Calculated properties

GeSbS [Pnna, no. 52] by r2SCAN+rVV10 => minimum Ge–S interatomic distance 2.24 Å, minimum Ge–Sb interatomic distance 2.64 Å
BiSn5 [P6/mmm, no. 191] by DFT-r2SCAN => reflectivity (450 nm) 88 %, reflectivity (550 nm) 84 %, reflectivity (633 nm) 80 %, reflectivity (650 nm) 82 %
CaCuP [P63/mmc] by DFT-r2SCAN => shear modulus μ 57 GPa, Young's modulus of elasticity 138 GPa
ordered CdSe0.8Te0.2 [R-3m, no. 166] by DFT-PBEsol (remark: without LO-TO splitting) => maximum zone-center phonon frequency (no LO-TO splitting) 161 cm-1